MgGeO3 ilmenite; PET-OMAD-S (machine-learned potential); entropy at 298.15 K: 72.25 J/(mol K) [experimental value: MgGeO3 (phase not stated): standard entropy 70.5 J/(mol K) (298 K)]
rhombohedral NaInSe2 (R-3m, rhombohedral); GGA-PBEsol; entropy at 298.15 K: 159.32 J/(mol K)
rhombohedral RbBiS2 (R-3m, rhombohedral); GGA-PBEsol; entropy at 298.15 K: 162.84 J/(mol K)
trigonal HgZnS2 (P3m1, trigonal); GGA-PBEsol; entropy at 298.15 K: 148.00 J/(mol K)
tetragonal LiBeSb (P4/nmm, tetragonal); PET-OMAD-S (machine-learned potential); entropy at 298.15 K: 82.92 J/(mol K)
trigonal SrAl2Si2 (P-3m1, trigonal); PET-OMAD-S (machine-learned potential); entropy at 298.15 K: 135.40 J/(mol K)
SrGa2 (P6/mmm); PET-OMAD-S (machine-learned potential); entropy at 298.15 K: 126.15 J/(mol K)
hexagonal NbB2; PET-OMAD-S (machine-learned potential); entropy at 298.15 K: 40.71 J/(mol K) [experimental value: standard entropy 37.7 J/(mol K) (298 K)]
wurtzite BP, P = 16 GPa; GGA-PBEsol; entropy at 298.15 K: 18.698 J/(mol K) [experimental value: BP (zincblende, F-43m) at ambient pressure: standard entropy 26.8 J/(mol K) (298.15 K)]
trigonal In3NP2 (P3m1, trigonal); GGA-PBEsol; entropy at 298.15 K: 183.84 J/(mol K)
delafossite AgInO2; GGA-PBEsol; entropy at 298.15 K: 106.12 J/(mol K)
trigonal BaGaSnH (P3m1, trigonal); GGA-PBEsol; entropy at 298.15 K: 131.56 J/(mol K)